Calculated properties

Q: What does r2SCAN+rVV10 give for Y<sub>5</sub>GeSe<sub>5</sub> (C2/m)?
A: The number of electrons in occupied 4d states per Y atom is 1.9, the number of electrons in occupied 4s states per Ge atom is 1.3, the barycentre of the filled part of the Ge 4s band referenced to the Fermi energy is -8.58 eV, the number of electrons in occupied 4p states per Ge atom is 3.3, the barycentre of the filled part of the Ge 4p band referenced to the Fermi energy is -2.01 eV and the number of electrons in occupied 4p states per Se atom is 4.7.

Task: estimate the r2SCAN result for K<sub>3</sub>HS<sub>2</sub>O<sub>8</sub> (C2/c).
Answer: number of electrons in occupied 3p states per K atom 6.0, normalized first moment of the occupied K 3p projected density of states about the VBM -10.99 eV, number of electrons in occupied 1s states per H atom 0.4, normalized first moment of the occupied H 1s projected density of states about the VBM -8.00 eV, number of electrons in occupied 3p states per S atom 1.2 and normalized first moment of the occupied S 3p projected density of states about the VBM -5.76 eV

Q: What does r2SCAN give for La<sub>4</sub>CoRu (P2<sub>1</sub>/c)?
A: The distance between the nearest lanthanum and cobalt atoms is 2.69 Å and the distance between the nearest lanthanum and ruthenium atoms is 2.83 Å.

Task: estimate the r2SCAN with spin–orbit coupling result for holes in Ge3AsP2 (C2/m) (remark: The undoped crystal's own electrons and holes change the coefficient by 10 μV/K or more up to 10¹⁹ per cm³ at 900 K, and the second set's often at heavier doping and lower temperature too. Those values hang on the gap, and on giving electrons and holes the same relaxation time. r2SCAN usually makes a gap too narrow. HSE06 gives these bands a gap of 1.07 eV).
Answer: highest power factor normalised by the relaxation time at room temperature 6.4 ×10¹⁰ W/(m K² s), highest power factor normalised by the relaxation time at 600 K 15 ×10¹⁰ W/(m K² s) and highest power factor normalised by the relaxation time at 900 K 22 ×10¹⁰ W/(m K² s)

Q: What does r2SCAN give for the (100) face of CaCr(PO<sub>4</sub>)<sub>2</sub> (C2/m) (outermost layer O, subsurface O)?
A: The theoretical E<sub>g</sub>,surf is 0.26 eV.

Task: estimate the r2SCAN+U result for Rb<sub>2</sub>KNpF<sub>8</sub> (I-4m2).
Answer: opposite-spin valence band edge below the VBM 1.02 eV and opposite-spin CBM relative to the overall CBM 1.30 eV

Q: What does LDA give for AlSiCN (P3m1)?
A: The theoretical E<sub>g</sub> (direct) is 4.316 eV.

Q: What does HISS give for Ca<sub>2</sub>GaSi (Amm2)?
A: The theoretical VBM–CBM gap is 0.00 eV.